When intermetallic V4Cr3Fe in P4/mmm is calculated with r2SCAN, the unscreened plasma energy of free electrons is 4.85 eV, the least unscreened plasma energy over polarisations is 4.74 eV, the lowest plasmon is 10.40 eV, the sunlight absorbed by an opaque piece is 42 %, the daylight through a 10 nm film is 16 % and the width of hyperbolic range is 0.00 eV.